Calculated properties

r²SCAN predicts that a (110)-oriented surface of La4V3O12(PO4) (P1) has a specific surface energy of 0.56 J m⁻².
r²SCAN gives a (102)-oriented surface of Sr3InP3 (Pnma) (remark: perhaps lowered by a distortion) a specific surface energy of 0.67 J m⁻².
r²SCAN gives a (33-1)-oriented surface of Mg2CdTe3 (Cc) a specific surface energy of 0.35 J m⁻².
r²SCAN predicts that the (100) surface of Nb3Ge2 (P4/mbm) (13.6 Å film) has a specific surface energy of 2.21 J m⁻².
r²SCAN gives a (010)-oriented surface of HfGeO4 (Cmmm) a specific surface energy of 1.14 J m⁻².
r²SCAN gives the (010) surface of IrP2 (P21/c) (ending in P over Ir) a specific surface energy of 1.88 J m⁻².
r²SCAN gives a (321)-oriented surface of Nb a specific surface energy of 2.42 J m⁻². In experiments on Nb (Im-3m), the mean surface energy is 2.1 J/m² (high temperature, near melting point).
r²SCAN predicts that a (100)-oriented surface of Bi2SnS4 (Pnma) has a specific surface energy of 0.17 J m⁻².
GGA-PBEsol gives a (001)-oriented surface of YS2 (P21/c) (7.7 Å thick layer) a specific surface energy of 0.76 J m⁻².
r²SCAN predicts that a (01-13)-oriented surface of SbSiAs4Te3 (P-3) has a specific surface energy of 0.26 J m⁻².
r²SCAN gives a (001)-oriented surface of Ni4Ge3Si (P21/m) (without spin polarization) a specific surface energy of 1.53 J m⁻².
r²SCAN gives a (100)-oriented surface of AgCuSe2 (C2/m) a specific surface energy of 0.21 J m⁻².
r2SCAN+rVV10 predicts that a (001)-oriented surface of RhSnS (P21/c) has a specific surface energy of 1.17 J m⁻².
r²SCAN gives a (100)-oriented surface of C15 Laves phase CeIr2 a specific surface energy of 1.80 J m⁻².
r²SCAN gives a (001)-oriented surface of CePdIn4 (Cmcm) (outermost layer half a layer of CePdIn, subsurface In) a specific surface energy of 1.01 J m⁻².
r2SCAN+SOC gives a (001)-oriented surface of TaNbGe (Pnma) (12.7 Å thick layer) a specific surface energy of 2.34 J m⁻².
r²SCAN predicts that a (001)-oriented surface of CsGaBr4 (Pnma) (10.0 Å thick layer) has a specific surface energy of 0.05 J m⁻².
r2SCAN+D3(BJ)-ATM gives a (001)-oriented surface of Zr2O (P42/mnm) (4.9 Å thick layer) a specific surface energy of 2.00 J m⁻².
r²SCAN gives a (001)-oriented surface of CaThBi2 (P4/mmm) a specific surface energy of 0.56 J m⁻².
LDA predicts that a (11-1)-oriented surface of Mo5Cr11 (Pm) (without spin polarization) has a specific surface energy of 3.50 J m⁻².
r²SCAN gives a (311)-oriented surface of CaGa2O4 (Fd-3m) a specific surface energy of 0.93 J m⁻².
GGA-PBEsol predicts that a (010)-oriented surface of AgInHfS3 (Cmcm) (22.5 Å thick layer) has a specific surface energy of 0.30 J m⁻².
r2SCAN+rVV10 gives the (001) surface of Sc6Rh5Ge (Immm) (13.7 Å film) a specific surface energy of 1.86 J m⁻².
r²SCAN predicts that a (110)-oriented surface of CuZn2Au3Si2Te8 (P-4) has a specific surface energy of 0.34 J m⁻².